[r2SCAN+U] TlPbCeBr6 in P-31c: Tl-site Vzz = 1.10 ×10²¹ V/m², EFG asymmetry (Tl) = 0.00, Pb-site Vzz = 2.47 ×10²¹ V/m², EFG asymmetry (Pb) = 0.00, Br-site Vzz = -11.0 ×10²¹ V/m², EFG asymmetry (Br) = 0.58
[r2SCAN meta-GGA] Ca2Pt5Ag5 in Pmmm: first-neighbor distance r(Pt–Pt) = 2.67 angstrom, nearest-neighbour Pt–Ag distance = 2.74 angstrom, nearest-neighbour Ca–Ag distance = 3.09 angstrom
[r2SCAN+rVV10 with HSE06 band edges] MgPdF6(01-12) (R-3)/BAs(110) (F-43m): valence band offset ΔEv (positive if lower in BAs) = -2.71 eV, conduction band offset ΔEc (positive if lower in BAs) = -0.23 eV
[r2SCAN+rVV10] NbS2Cl2 in C2/m, for T = 300 K: 3rd-order/2nd-order force ratio in percent for thermal displacements with classical statistics = 15, % of heat-carrying phonon scattering from 4ph processes = 6, coherences' conductivity κC as a percentage of total lattice thermal conductivity = 2
[OFR2] scandium aluminum silicide (ScAlSi2) in P-3m1, keeping the YAlSi2 lattice: density of states within about 0.2 eV of the Fermi energy = 0.318 states/eV per atom
[r2SCAN meta-GGA] LaPdAuSn2 in P21/m, (010) surface, 9.2 Å film: surface energy γ = 0.95 J m-2
[r2SCAN meta-GGA] β-yttrium fluoride: RMS atomic displacement (Y, a axis, 298 K) = 0.064 angstrom, rms displacement u_rms of Y along [010] at T = 298 K = 0.061 angstrom, square root of the c-axis mean-square displacement (MSD) of Y at 298 K = 0.073 angstrom, RMS atomic displacement (F, a axis, 298 K) = 0.089 angstrom, rms displacement u_rms of F along [010] at T = 298 K = 0.089 angstrom, square root of the c-axis mean-square displacement (MSD) of F at 298 K = 0.094 angstrom
[DFT (PBEsol)] MoGe2 in P6222: C44 = 109.4 GPa, Poisson's ratio (Hill) = 0.237, polycrystalline longitudinal elastic wave velocity vl = 6.075 km/s, transverse acoustic velocity vT in polycrystalline form = 3.567 km/s, elastic Debye temperature θD = 479.1 K
[r2SCAN+rVV10] TlEuI3 in Cmcm: energy above the ground-state hull = 0.0 meV/atom, cohesive energy Ec = 3.23 eV per atom, crystal density = 5.95 g/cm^3, formation energy with SOC = -1.355 eV per atom
[r2SCAN+rVV10 shifted to the HSE06 gap] Li3GdI2Br4 in C2: refractive index extrapolated to infinite wavelength = 1.87, high-frequency dielectric constant = 3.48, 589 nm refractive index = 1.90, long-wavelength birefringence = 0.046, 589 nm birefringence = 0.054, Vd = 33
[r2SCAN+rVV10 with HSE06 band edges] LiTlHPO3 in C2, point defect V(Li) (remark: further charges may be stable): ZPL (e⁻ capture at q = 0) = 3.71 eV, lattice reorganization energy λ (e⁻ capture, initial q = 0) = 1.37 eV, average phonon energy for electron capture in charge state 0 = 53 meV, classical barrier height Eb for radiationless electron capture at defect charge 0 = 0.99 eV, peak emission energy Eem for electron capture at charge 0 (if radiative) = 2.33 eV, PL FWHM (300 K, electron capture, initial charge 0) = 0.72 eV
[r2SCAN meta-GGA] Ti4GeSi3 (100) in P21/m: surface energy γ = 1.80 J m-2
[WC] In2GaAsBi2 in Cm: density of states within about 0.2 eV of the Fermi energy = 0.411 states/eV per atom
[HSE06 hybrid DFT] ReO3Cl in P21/c: theoretical E_gap = 5.09 eV
[r2SCAN+DMFT at 600 K with U = 3 eV, J = 0.4 eV and a fixed double counting, paramagnetic] intermetallic Ni2Pd3 in P-3m1, u: 3.0, j: 0.4, double counting: fixed, bands: r2scan, kelvin: 600: DMFT gap in the paramagnetic phase = 0.0 eV, DFT+DMFT mass enhancement factor = 1.40, γ_DMFT per f.u. = 46.1 mJ/(mol K²), largest dynamically screened local magnetic moment along a single axis in the paramagnetic phase (DMFT) = 0.40 μ_B, largest single-axis instantaneous local moment from dynamical mean-field theory = 1.04 μ_B
[WC] Cd2ZnS2Te in Imm2: theoretical E_gap = 0.39 eV